DFT results

Ag2BaGeCl6 (R3) by PBEsol -> B$_0$ 29 GPa
orthorhombic MgO$_5$Se$_2$ (Pbcn) by r²SCAN -> B$_0$ 64 GPa
orthorhombic MgPdSrZn$_2$ (Imm2) by r²SCAN -> B$_0$ 54 GPa
orthorhombic NTaTi (Pnma) by r²SCAN -> B$_0$ 234 GPa
tetragonal As$_2$CuGa$_3$Se$_2$ (P$\bar{4}$m2) by LDA -> B$_0$ 74 GPa
NbCo2Rh (P4/mmm) by r²SCAN -> B$_0$ 212 GPa
triclinic Ca$_2$MoO$_6$Zr (P$\bar{1}$) by r²SCAN+U -> B$_0$ 172 GPa
Rb3Cu8S6 (C2/m) by r²SCAN -> B$_0$ 44 GPa
tetragonal Ag$_3$BaGa (I4mm) by PBEsol -> B$_0$ 60 GPa
LiSc2In (Cmcm) by PBEsol -> B$_0$ 57 GPa
bcc Fe (Im-3m) by PBE -> B$_0$ 197 GPa [experiment: bulk modulus 169.8 GPa (bcc)]
Mg3Ir4Sn (Pmmm) by r²SCAN -> B$_0$ 174 GPa
triclinic O$_9$P$_3$Ru (P$\bar{1}$) by r²SCAN -> B$_0$ 26 GPa
tetragonal Fe$_4$Ge$_6$Hf (I$\bar{4}$2m) by PBEsol -> B$_0$ 169 GPa
tetragonal GaSb$_3$Zr$_2$ (P$\bar{4}$m2) by r²SCAN -> B$_0$ 97 GPa
monoclinic Al$_3$B$_4$GaTa$_4$ (Cm) by PBEsol (remark: doubtful: it relaxed to a cell whose proportions differ from the given one's by over 8%) -> B$_0$ 202 GPa
hexagonal La$_5$Pb$_3$S (P6$_3$/mcm) by r²SCAN -> B$_0$ 55 GPa
Zr2BS (P63/mmc) by r²SCAN -> B$_0$ 148 GPa
malayaite (CaO$_5$SiSn) by revPBE, Reuss's bound, as under hydrostatic pressure -> B$_0$ 96 GPa
tetragonal Co$_3$S$_4$Zn (P$\bar{4}$m2) by r²SCAN -> B$_0$ 73 GPa
LaMn10Si2 (C2) by r²SCAN -> B$_0$ 66 GPa
tetragonal AgIn$_2$Y (I4/mmm) by r²SCAN+rVV10 -> B$_0$ 72 GPa
orthorhombic Bi$_2$TeZr$_3$ (Cmcm) by r²SCAN -> B$_0$ 92 GPa
tetragonal Ag$_2$AlTi (P4/mmm) by MACE-MPA-0 (machine-learned potential) -> B$_0$ 105 GPa
monoclinic In$_3$MgSr$_3$ (C2/m) by r²SCAN -> B$_0$ 31 GPa
orthorhombic Ru$_3$Tc (Pmmn) by r²SCAN -> B$_0$ 338 GPa
monoclinic Rh$_4$Sb$_3$Si (Pm) by r²SCAN -> B$_0$ 154 GPa
cubic FeGeMn$_2$ (F$\bar{4}$3m) by r²SCAN (remark: doubtful) -> B$_0$ 138 GPa
CrFePd4 (P4/mmm) by r²SCAN -> B$_0$ 167 GPa
RhPt3B2 (Pm) by r²SCAN -> B$_0$ 247 GPa
tetragonal CuFeSn$_4$ (I4/mcm) by r²SCAN -> B$_0$ 71 GPa
trigonal Se$_6$TaTi$_2$ (P$\bar{3}$1m) by r²SCAN+rVV10 -> B$_0$ 40 GPa